Within r²SCAN+rVV10, from the Fermi surface, B4NdOs4 (P42/n) is found to have a directionally averaged Drude plasma energy of 2.05 eV.
Ni3Sn-type AlLa3 (P63/mmc) was studied in r²SCAN, from the Fermi surface, where its directionally averaged Drude plasma energy equals 3.53 eV.
Within r²SCAN, from the Fermi surface, C2NTh3 (P-3m1) is found to have a directionally averaged Drude plasma energy of 3.91 eV.
Within r²SCAN, from the Fermi surface, AgSSe (Pmn21) is found to have a directionally averaged Drude plasma energy of 4.54 eV.
Within r²SCAN, from the Fermi surface, AsSe3Zr3 (P63/m) is found to have a directionally averaged Drude plasma energy of 1.80 eV.
H11La4 (I4/mmm) was studied in r²SCAN+rVV10, from the Fermi surface, where its directionally averaged Drude plasma energy equals 2.19 eV.
Within r²SCAN+rVV10, from the Fermi surface, B2Ir2LuRh (Cmmm) is found to have a directionally averaged Drude plasma energy of 4.46 eV.
Within PBE+D3, from the Fermi surface, BaIrN (P4/mmm) is found to have a directionally averaged Drude plasma energy of 5.45 eV.